Simulation summary

Formula; Symmetry; Method; Result
CSi3; Fmm2; GGA-PBE; unit-cell volume (Z = 4) 251.5 Å³
In2AsP; I-42d; HSE06+D3; "unit-cell volume 415.8 Å³; number of formula units Z 4; volume per atom 25.99 Å³"
fluorite-type PtSn2; -; HISS+SOC; "unit-cell volume 264.4 Å³; number of atoms in the cell 12"
BaMgS2O8; R-3; MACE-MPA-0 (machine-learned potential); "unit-cell volume (hexagonal axes, Z = 3) 476.8 Å³; volume per atom 13.25 Å³"
TaCl4; P4/mcc; r²SCAN; "unit-cell volume 294.9 Å³; number of formula units Z 2"
Sr2Sb2O4BrCl; Pm; r²SCAN; "unit-cell volume 219.7 Å³; number of atoms in the cell 10; volume per atom 21.97 Å³"
Sr2VSe4; I4/mmm; GGA-PBEsol; unit-cell volume (14 atoms) 353.4 Å³
SrAgSi; P6_3/mmc; HSE; unit-cell volume (Z = 2) 152.9 Å³